Simulation summary

With r²SCAN+rVV10 shifted to the HSE06 gap, we obtain for Ba4P2O (I4mm) a computed onset above band gap of 0.03 eV, an onset of direct absorption at 10 per μm of 2.41 eV, a direct absorption at 589 nm of 7.1 per μm and an efficiency of an ideal solar cell 0.5 μm thick by direct absorption of 31.3 %. Calculations on Bi₂AlS₄I (#12) with r²SCAN shifted to the HSE06 gap + SOC yield a computed onset above band gap of 0.07 eV, an onset of direct absorption at 10 per μm of 2.39 eV, a direct absorption at 589 nm of 6.1 per μm and an efficiency of an ideal solar cell 0.5 μm thick by direct absorption of 28.3 %. With r²SCAN shifted to the HSE06 gap, we obtain for Y₂HgOsO₈ (#65) a computed onset above band gap of 0.17 eV, an onset of direct absorption at 10 per μm of 1.74 eV and an efficiency of an ideal solar cell 0.5 μm thick by direct absorption of 27.5 %. With r²SCAN+U shifted to the HSE06 gap, we obtain for Ag(VO)₂(PO₄)₂ (#14) a computed onset above band gap of 0.04 eV, an onset of direct absorption at 10 per μm of 3.17 eV, a direct absorption at 589 nm of 1.2 per μm and an efficiency of an ideal solar cell 0.5 μm thick by direct absorption of 10.6 %.